DFT results

Zr$_2$Ir$_3$Pt$_3$ (Pmmm) was studied in DFT-r2SCAN, where its density of states at the Fermi level equals 0.53 per eV per atom.

Mn(SO$_4$)$_2$ (manganese disulfate) (R3) was studied in r²SCAN+U shifted to the HSE06 gap, where its calculated onset–gap separation (E$_{onset}$ − E$_{gap}$) equals 0.12 eV, its direct absorption onset at α = 10 μm⁻¹ equals 2.29 eV, its α at 589 nm (direct transitions only) equals 1.2 per μm and its η$_{max}$ of an ideal 0.5 μm thick solar cell (direct transitions only) equals 19.3 %.

Within DFT-r2SCAN, Fe$_2$IrPd$_2$Pt$_2$ (C2/m) is found to have an elastic tensor component C$_{46}$ of 8.1 GPa.

Within DFT-PBEsol, Ca$_2$ScAgTe$_4$ (P2/m) is found to have a heat of formation of -1.13 eV per atom.

A (201) slab of strontianite (strontium carbonate) (Pnma) was studied in DFT-r2SCAN, where its γ$_{surf}$ equals 0.59 J/m2.

F replacing O in GeSi$_2$O$_6$ (C2/c) (on the 8f position with (x, y, z) = (0.11, 0.12, 0.55)) was studied in DFT-HSE06, where its transition level ε(+1/0) measured from the VBM equals 4.06 eV, its donor ionization energy (+1/0) equals 2.57 eV, its acceptor ionization energy (0/-1) equals 4.40 eV and its transition level ε(0/-1) measured down from the CBM equals 2.23 eV.

Within DFT-r2SCAN, Sc$_3$Ru$_3$BP$_2$ (P$\bar{6}$2m) is found to have a plasma frequency of 2.65 eV, a √⟨v_F²⟩ of 4.56 ×10⁵ m/s, a bulk resistivity × electron mean free path of 33.7 ×10⁻¹⁶ Ω m², a lowest free-carrier plasma energy of 1.01 eV, a Drude plasma energy (maximum over directions) of 4.36 eV and a resistivity–mean free path product along the best axis of 12.7 ×10⁻¹⁶ Ω m².

Pd2TiIn (P4/mmm) was studied in DFT-r2SCAN, where its bare Drude plasma energy equals 4.01 eV, its unscreened plasma energy (minimum over polarisation directions) equals 2.85 eV, its lowest plasmon energy equals 12.55 eV, its absorptance averaged over the solar spectrum in the opaque limit equals 45 %, its light transmittance τ$_v$ of a 10 nm layer equals 23 % and its hyperbolic spectral bandwidth Δ(ħω) equals 0.00 eV.

HfPdAg (I4mm) was studied in DFT-r2SCAN, where its N(E) within ~0.2 eV of E$_F$ equals 0.342 states/eV per atom and its mean Fermi velocity ⟨v$_F$⟩ equals 5.674 10⁵ m/s.

Cu$_{16}$CoIn$_7$O$_{32}$ (P1) was studied in r²SCAN+U, where its largest local moment equals 2.66 μ_B, its volume magnetization μ$_{0M}$ equals 0.00 T and its FM stabilisation energy against the most favourable competing order equals -24 meV per magnetic atom.

N on O's site next to a vacancy of O in cubic Y2O3 (Ia-3) was studied in DFT-HSE06 (remark: shallow levels aren't counted), where its lowest stable q equals -2 e.

Within DFT-HSE06, NaGd$_2$F$_7$ (R$\bar{3}$m) is found to have a calculated E$_g$^dir of 8.90 eV.

Within DFT-HSE06, Mg2La2Sb2O (I4/mmm) is found to have a V/N of 23.3 Å^3/atom.

Within DFT-HSE06, CoSO$_4$ (cobaltous sulfate) (I$\bar{4}$) is found to have a size of the largest magnetic moment inside any cobalt atomic sphere of 2.56 μ_B. When CoSO4 (β, Pnma) is measured, the ordered moment is 3.2 μB (powder, for Co, non-collinear antiferromagnetic state, low temperature, neutron diffraction).

Within DFT-HSE06, NpOI (P4/nmm) is found to have a calculated E$_g$^dir of 2.94 eV.

Rb$_2$LiLuBr$_6$ (Fm$\bar{3}$m) was studied in r²SCAN with spin–orbit coupling, where its spin splitting of the valence band equals 0.00 meV, its valence-band spin-splitting coefficient α equals 0.00 eV Å, its energy separation of the spin-split conduction bands equals 0.00 meV and its spin-splitting strength α in the conduction band equals 0.00 eV Å.

Within DFT-r2SCAN, Y$_3$Rh$_2$Ge (Immm) is found to have a net magnetization of 0.00 Bohr magnetons per atom.

Within DFT-r2SCAN, Ni4Zn3Al (P4/mmm) is found to have a reflectance at 450 nm of 39 %, a reflectance at 550 nm of 55 %, a reflectance at 633 nm of 62 % and a reflectance at 650 nm of 62 %.

SbPbF$_7$ (P$\bar{1}$) (at 1 GPa) was studied in DFT-HSE06, where its calculated E$_g$ equals 5.45 eV.

CaZrN2 (R-3m) was studied in r²SCAN with spin–orbit coupling (remark: The undoped crystal's own electrons and holes change the coefficient by 10 μV/K or more up to 10¹⁸ per cm³ at 900 K, and the second set's often at heavier doping and lower temperature too. Those values hang on the gap, and on giving electrons and holes the same relaxation time. r2SCAN usually makes a gap too narrow. HSE06 gives these bands a gap of 1.38 eV), where its thermopower S (undoped, a direction, 600 K) equals -178 μV K⁻¹, its thermopower S (undoped, a direction, 900 K) equals -154 μV K⁻¹, its undoped c-axis Seebeck coefficient at 600 K equals -459 μV K⁻¹ and its undoped c-axis Seebeck coefficient at 900 K equals -335 μV K⁻¹.

Within DFT-HSE06, a C vacancy in 6H-carborundum (P6$_3$mc) (2b position, fractional coordinates 1/3, 2/3, 0.04) (remark: further charges may be stable) is found to have a transition level ε(+2/+1) measured from the VBM of 1.71 eV, a transition level ε(+2/+1) measured down from the CBM of 1.20 eV, a transition level ε(+1/0) measured from the VBM of 1.80 eV, a donor ionization energy (+1/0) of 1.11 eV, a transition level ε(0/-2) measured from the VBM of 2.83 eV and a transition level ε(0/-2) measured down from the CBM of 0.09 eV.

Within DFT-HSE06, PaCmO$_4$ (R$\bar{3}$m) is found to have a calculated E$_g$^dir of 3.99 eV and a calculated fundamental gap including spin–orbit effects of 3.50 eV.

Hole carriers in AgTiVO$_5$ (C2/c) was studied in r²SCAN with spin–orbit coupling (remark: The undoped crystal's own electrons and holes change the coefficient by 10 μV/K or more up to 10¹⁸ per cm³ at 900 K, and the second set's often at heavier doping and lower temperature too. Those values hang on the gap, and on giving electrons and holes the same relaxation time. r2SCAN usually makes a gap too narrow. HSE06 gives these bands a gap of 2.74 eV; The holes are so heavy that they may hop rather than move in bands, which the calculation assumes), where its thermopower S with 1e+18 carriers/cm³ at 900 K equals 795 μV K⁻¹, its thermopower S with 1e+19 carriers/cm³ at 900 K equals 624 μV K⁻¹, its thermopower S with 1e+20 carriers/cm³ at 900 K equals 426 μV K⁻¹ and its thermopower S with 1e+21 carriers/cm³ at 900 K equals 224 μV K⁻¹.

CaGa$_5$ (I4/mmm) was studied in DFT-r2SCAN, where its mean imaginary dielectric constant ε₂ due to interband transitions at wavelengths of 800 to 2500 nm equals 28.